Simulation summary

Q: What does rVV10 give for SnSH2 (Cm)?
A: The conventional cell volume is 171.9 Å³ and the number of atoms in the cell is 8.

Q: What does HSE06 give for thortveitite-type indium digermanate (C2/m)?
A: The cell volume V is 285.1 Å³ and the number of formula units Z is 2.

Q: What does PET-OMAD-S (machine-learned potential) give for C₂N₂SSc₈Se₃ (C2/m)?
A: The cell volume is 483.5 Å³, the number of atoms in the cell is 32 and the volume per atom is 15.11 Å³.

Task: estimate the r2SCAN+rVV10 result for CoO₂Rb₅Se (P4/mmm).
Answer: unit-cell volume 275.1 Å³ and number of formula units Z 1